r2SCAN run on Zr2V4Co3N3 (space group C2/c, no. 15) finished: conventional cell volume (Z = 4) = 561.6 Å³
r2SCAN run on CaHgZnS3 (space group P3m1, no. 156) finished: cell volume V (Z = 1) = 152.0 Å³, volume per atom = 25.34 Å³
r2SCAN+rVV10 run on LaVO4 (space group I41/a) finished: unit cell volume = 319.7 Å³, number of atoms in the cell = 24, volume per atom = 13.32 Å³
LDA run on Ba3ThSe7 (space group Imm2, no. 44) finished: cell volume V = 651.9 Å³, number of atoms in the cell = 22
PBEsol run on MgAg2La (space group Fm-3m, no. 225) finished: conventional cell volume (16 atoms) = 363.4 Å³
r2SCAN run on TlFe2S3 (space group P2_1/m, no. 11) finished: unit cell volume (12 atoms) = 277.0 Å³
r2SCAN+SOC run on HfTaN (space group Cmmm, no. 65) finished: volume of the unit cell = 172.1 Å³, number of atoms in the cell = 12
r2SCAN+D4 run on TiIBr (space group P3m1, no. 156) finished: unit-cell volume = 91.02 Å³, number of formula units Z = 1
PBEsol run on KSnSb (space group P6_3mc, no. 186) finished: cell volume V (Z = 2) = 215.0 Å³, volume per atom = 35.84 Å³
HSE06+D3 run on SrMg3SiN4 (space group I41/a) finished: unit cell volume = 1724 Å³, number of atoms in the cell = 144
PET-OMAD-S (machine-learned potential) run on ReGaSi (space group P4/nmm, no. 129) finished: volume of the conventional unit cell (6 atoms) = 81.20 Å³, volume per atom = 13.53 Å³
PET-OMat-S (machine-learned potential) run on LaCeB8C4 (space group I4/mmm, no. 139) finished: volume of the unit cell (28 atoms) = 260.5 Å³
AM05 run on InAl3O6 (space group R-3, no. 148) finished: unit cell volume (hexagonal axes) = 307.8 Å³, number of formula units Z = 3
PBEsol run on AgGaSi5 (space group P4/mmm, no. 123) finished: unit cell volume = 114.9 Å³, number of formula units Z = 1, volume per atom = 16.42 Å³
MEAM (force field) run on L12 Fe3Pt finished: unit cell volume (4 atoms) = 50.47 Å³, volume per atom = 12.62 Å³
SevenNet-l3i5 (machine-learned potential) run on VNb2TaO8 (space group P2/m, no. 10) finished: conventional cell volume (Z = 1) = 146.9 Å³
PET-OMAD-S (machine-learned potential) run on BaNa2La (space group P4/mmm) finished: cell volume V = 158.2 Å³, number of atoms in the cell = 4
PBEsol run on Ti2SiGe3 (space group P3m1, no. 156) finished: cell volume = 138.8 Å³, number of formula units Z = 1, volume per atom = 23.14 Å³
vdW-DF-cx run on TlLaOF2 (space group P4/nmm, no. 129) finished: unit-cell volume = 179.7 Å³, number of formula units Z = 2, volume per atom = 17.97 Å³
PBEsol run on MnPtCoPd (space group P4mm, no. 99) (remark: not the ground state) finished: conventional cell volume = 54.08 Å³, number of atoms in the cell = 4, volume per atom = 13.52 Å³
r2SCAN+rVV10 run on Si4O7Te (space group Cm) finished: unit cell volume (Z = 2) = 415.4 Å³, volume per atom = 17.31 Å³
r2SCAN+rVV10 run on Cs2GeTe3 (space group C2/m, no. 12) finished: volume of the unit cell = 1056 Å³, number of formula units Z = 4, volume per atom = 44.02 Å³
r2SCAN+SOC run on AuCuGa2TeSe3 (space group Cm) finished: cell volume = 391.2 Å³, number of formula units Z = 2
r2SCAN run on Zr5TaSi4 (space group P4/m, no. 83) finished: volume of the conventional unit cell (Z = 1) = 181.7 Å³